DFT results

SrLa4Te5 [I4/mmm] | r²SCAN+rVV10 | density of states at the Fermi energy including spin-orbit interaction: 0.61 per eV per atom
TaNi₁₅Zn₄ [P4/mmm] | r2SCAN meta-GGA | density of states at the Fermi energy including spin-orbit interaction: 0.56 per eV per atom | spin-orbit-corrected cohesive energy E_coh: 4.26 eV/atom
Ca₂Ni₄Ge₃Sb [P4̄m2] | r2SCAN meta-GGA | density of states at the Fermi energy including spin-orbit interaction: 0.50 per eV per atom
ScMgPtAu [F-43m] | r2SCAN meta-GGA | density of states at the Fermi energy including spin-orbit interaction: 0.42 per eV per atom
Ba₆SbTe₂Br₃ [C2/m] | r²SCAN+rVV10 | density of states at the Fermi energy including spin-orbit interaction: 0.36 per eV per atom
SrNi5Sn3 [Cmcm] | r2SCAN meta-GGA | density of states at the Fermi energy including spin-orbit interaction: 0.56 per eV per atom
HfNiIrGa [F-43m] | r2SCAN meta-GGA | density of states at the Fermi energy including spin-orbit interaction: 0.22 per eV per atom
Ta₄Fe₃Ru [P4/mmm] | r2SCAN meta-GGA | density of states at the Fermi energy including spin-orbit interaction: 0.54 per eV per atom | spin-orbit-corrected cohesive energy E_coh: 6.41 eV/atom